Calculated properties

Crystal; Symmetry; Functional; Remark; Result
monoclinic TiV3O8; C2/m; HSE06; another spin order may be lower; total magnetic moment 3.0 μB per formula unit
monoclinic TlAlSi2Te6; C2; HSEsol; -; total spin moment 0.00 μB per formula unit
LiMg3Ga3; Cmcm; r2SCAN; -; magnetic moment 0.00 μB per formula unit
Tm2Hf2O7; Ama2; HSE06; 4f moments left out; magnetic moment 0.00 μB/formula unit
tetragonal Fe3GaTl2; P4/mmm; PBEsol; "doubtful; another spin order may be lower"; total magnetic moment per formula unit 6.45 μB
monoclinic Zn4Be12PoSe15; Cm; r2SCANh; -; total spin moment 0.00 μB per formula unit
stannite-type Cu2ZnSnS4; -; r2SCAN+rVV10; -; total spin moment 0.00 μB/formula unit
tetragonal Li3(SO4)Cl; P4/nmm; r2SCAN; -; magnetic moment per formula unit 0.00 μB